Within DFT (PBEsol), ZrIn2ZnN4 (space group I-4) is found to have a volume of the unit cell of 231.0 Å³ and a number of formula units Z of 2.
Ga2CuZr (space group P4/nmm) was studied in PET-MAD-S 1.6 (machine-learned potential), where its volume of the unit cell equals 133.3 Å³ and its number of formula units Z equals 2.
Within DFT (r2SCAN), Co2RhSc3Ge3 (space group Amm2) is found to have a volume of the unit cell of 279.0 Å³, a number of atoms in the cell of 18 and a volume per atom of 15.50 Å³.
Within SevenNet-l3i5 (machine-learned potential), WNbO5 (space group Amm2) is found to have a volume of the unit cell of 201.2 Å³ and a number of formula units Z of 2.
C8H12ClNO2 (space group Cc) was studied in r2SCAN+rVV10, where its volume of the unit cell (96 atoms) equals 909.1 Å³.
Co4VGe (space group Pmc21) was studied in PET-OMat-S (machine-learned potential) (remark: doubtful: the cells may differ in a second way, such as a distortion that only some of them made, so their differences needn't come from the stated change), where its volume of the unit cell equals 136.2 Å³, its number of formula units Z equals 2 and its volume per atom equals 11.35 Å³.
Within r2SCAN+rVV10, SnGeO3 (space group R-3) is found to have a volume of the unit cell (hexagonal axes) of 438.0 Å³ and a number of atoms in the cell of 30.
Within rev-vdW-DF2, La2GeBr2 (space group P-3m1) is found to have a volume of the unit cell (5 atoms) of 165.5 Å³.